crystal & symmetry & method & result \\
\hline
NpLiRbCl$_5$ & C2/c & hybrid DFT (HSE06) & computed lowest direct bandgap 3.86 eV \\
InGa2AlSe6 & C2/c & hybrid DFT (HSE06) & computed lowest direct bandgap 1.13 eV; computed fundamental gap including spin–orbit effects 1.09 eV \\
Ba2Cu2AlF11 & P32 & hybrid DFT (HSE06) & computed lowest direct bandgap 5.19 eV \\
alpha-lithium nitride & - & BLYP & computed lowest direct bandgap 1.56 eV \\
MgK$_2$Br$_2$Cl$_2$ & I4/mmm & hybrid DFT (HSE06) & computed lowest direct bandgap 5.83 eV; computed fundamental gap including spin–orbit effects 5.67 eV \\
SnZnMgO$_4$ & P4$_1$22 & DFT (r2SCAN) & computed lowest direct bandgap 3.05 eV \\
Ag$_2$Cs$_4$SbP & Amm2 & hybrid DFT (HSE06) & computed lowest direct bandgap 1.70 eV; computed fundamental gap including spin–orbit effects 1.65 eV; computed minimum direct band gap with spin-orbit coupling 1.68 eV \\
Sn$_3$InLiK$_2$Cs$_2$ & Cc & hybrid DFT (HSE06) & computed lowest direct bandgap 1.17 eV; computed fundamental gap including spin–orbit effects 1.08 eV \\
EuBiO$_5$N & Cm & hybrid DFT (HSE06) & computed lowest direct bandgap 0.40 eV \\
pyrochlore-type indium disilicate & - & hybrid DFT (HSE06) & computed lowest direct bandgap 4.22 eV; computed fundamental gap including spin–orbit effects 3.71 eV \\
SnZnO$_2$ & P2$_1$/c & hybrid DFT (HSE06) & computed lowest direct bandgap 3.31 eV; computed fundamental gap including spin–orbit effects 3.26 eV; density 5.30 g/cc; energy above the lowest-energy combination of other phases 33 meV/atom \\
Rb$_2$GeBr$_5$Cl & I4mm & hybrid DFT (HSE06) & computed lowest direct bandgap 1.73 eV; computed fundamental gap including spin–orbit effects 1.67 eV \\
BiTlPo$_2$ & R$\bar{3}$m & hybrid DFT (HSE06) & computed lowest direct bandgap 0.19 eV; computed fundamental gap including spin–orbit effects 0.00 eV \\
kieserite-type FeSO$_4$·H$_2$O & - & hybrid DFT (HSE06) & computed lowest direct bandgap 4.34 eV \\
Mg$_2$PbO$_4$ & Imma & HSEsol & computed lowest direct bandgap 2.08 eV; density 6.48 g/cc \\
SnMgAg$_2$Se$_4$ & I$\bar{4}$ & hybrid DFT (HSE06) & computed lowest direct bandgap 1.30 eV \\